formula & symmetry & method & result \\
\hline
Mg$_{30}$CoNbO$_{32}$ & P4/mmm & r2SCAN+U & NN Mg–O separation 2.00 Å; NN Nb–O separation 2.11 Å; NN Co–O separation 2.22 Å \\
magnesium cobalt tungsten oxide Mg2CoWO6 & R3, No. 146 & r2SCAN+U & NN W–O separation 1.87 Å; NN Mg–O separation 2.00 Å; NN Co–O separation 2.01 Å \\
C$_{28}$H$_{34}$Cl$_{4}$Cu$_{2}$N$_{4}$O$_{2}$ & P1 & r2SCAN+rVV10 & NN Cu–Cl separation 2.25 Å \\
Cu$_{3}$(CO$_{3}$)$_{2}$(OH)$_{2}$ & P2$_{1}$/c & r2SCAN+U & NN H–O separation 0.97 Å; NN C–O separation 1.28 Å; NN Cu–O separation 1.93 Å \\
Ti$_{2}$Ru$_{5}$GaB$_{2}$ & P4/mbm & r²SCAN & NN Ru–B separation 2.15 Å; NN Ru–Ga separation 2.54 Å; NN Ti–B separation 2.58 Å \\
Nb$_{3}$SiB & Cmcm & r²SCAN & NN Nb–B separation 2.20 Å; NN Nb–Si separation 2.60 Å \\
Hf$_{2}$ZrCo$_{2}$Pd$_{2}$As$_{4}$ & Pm & r²SCAN & NN Co–As separation 2.30 Å; NN Pd–As separation 2.48 Å; NN Hf–As separation 2.64 Å; NN Zr–As separation 2.72 Å \\
LiBaDyTe$_{3}$ & Cmcm & r2SCAN+rVV10 & NN Li–Te separation 2.72 Å; NN Dy–Te separation 3.05 Å; NN Ba–Te separation 3.46 Å \\
Na$_{6}$HfO$_{5}$ & I4mm & r²SCAN & NN Hf–O separation 1.97 Å; NN Na–O separation 2.23 Å \\
TcOCl$_{2}$ & C2/m & r2SCAN+rVV10 & NN Tc–O separation 1.84 Å; NN Tc–Cl separation 2.40 Å \\
LaNiIn4 & Cmcm & r²SCAN & NN Ni–In separation 2.53 Å; smallest indium–indium separation d$_{min}$ 2.90 Å; NN La–In separation 3.28 Å \\
LiTl3O2 & C2/m & r2SCAN+rVV10 & NN Li–O separation 1.96 Å; NN Tl–O separation 2.45 Å \\